## Ga4AlAsBi4 in R3m
PET-OMAD-S (machine-learned potential) results
remark: metallic, and in good metals electrons carry most of the heat; the lattice part leaves out scattering by electrons, so may be too high
lowest optical phonon frequency at Γ (imaginary shown as negative): 22.55 1/cm
isotropic average of the lattice thermal conductivity tensor at 300 K: 4.773 W m⁻¹ K⁻¹
κL perpendicular to c at 300 K: 5.171 W m⁻¹ K⁻¹
direction-averaged lattice contribution to the thermal conductivity at 300 K with every element isotopically pure: 4.786 W m⁻¹ K⁻¹

## Na2TiTe3O12 in C2/m
r2SCAN results
calculated Eg: 2.23 eV

## Ga3Ag2Mg3 in Cmcm
r2SCAN results
avg. Bader vol. (Mg): 7.1 Å³
avg. Bader vol. (Ag): 27.0 Å³
avg. Bader vol. (Ga): 25.3 Å³

## Mn4Be3Si3O12Se in P-43n
r2SCAN+U results
convex hull distance ΔE_hull: 0.0 meV atom⁻¹
calculated density: 3.43 g/cc

## ordered Sc0.25In0.5Al0.25N in R-3m, at 2 GPa
r2SCAN results
lowest optical phonon frequency at Γ (imaginary shown as negative): 97.41 1/cm
isotropic average of the lattice thermal conductivity tensor at 300 K: 7.500 W m⁻¹ K⁻¹
κL perpendicular to c at 300 K: 8.013 W m⁻¹ K⁻¹
c-axis phonon thermal conductivity κph at T = 300 K: 6.474 W m⁻¹ K⁻¹
direction-averaged lattice contribution to the thermal conductivity at 300 K with every element isotopically pure: 7.506 W m⁻¹ K⁻¹

## hexagonal BN(0001)/orthorhombic CaNb2O4(011) interface
r2SCAN+rVV10 with HSE06 band edges results
valence-band edge of BN above that of CaNb2O4: -3.38 eV
conduction-band edge of BN above that of CaNb2O4: 0.0484 eV

## NaLa2GaS5 in Cmc21
r2SCAN shifted to the HSE06 gap results
long-wavelength limit of the optical refractive index n∞: 2.47
clamped-ion dielectric permittivity ε(∞): 6.12
589 nm refractive index: 2.64
birefringence in the long-wavelength limit: 0.078
birefringence at 589 nm: 0.070
lowest photon energy with direct absorption coefficient α_dir ≥ 1 μm⁻¹: 2.55 eV

## Ba2CoReO6 in Fm-3m
r2SCAN + SOC results
MAE density: -0.39 MJ/m³
magnetic anisotropy energy (MAE): -0.33 meV per magnetic atom
magnetic polarization J (spin only): 0.18 T

## Cmcm Nb2B3(111) on Im-3m V(110)
r2SCAN+rVV10 results
work per unit area to separate the interface into two free surfaces: 5.04 J m⁻²
minimum interfacial distance: 2.16 Å
work function of Nb2B3 minus that of V: -0.695 eV

## Ag3F in P21/m
r2SCAN results
(ρλ)_max (worst transport axis): 40.1 ×10⁻¹⁶ Ω m²

## Zr6Pt7Al16 in Fm-3m
r2SCAN results
pressure derivative of the highest mode frequency: 3.9 cm-1/GPa
Grüneisen constant of the highest-frequency vibration: 1.52
minimum Grüneisen coefficient of vibrational modes with wavenumbers of at least 50 cm-1: 0.9
bulk modulus: 158 GPa

## TlPuO5C in P63/mmc
r2SCAN results
magnitude of the spin contribution to the plutonium magnetic moment in the presence of SOC: 2.34 μ_B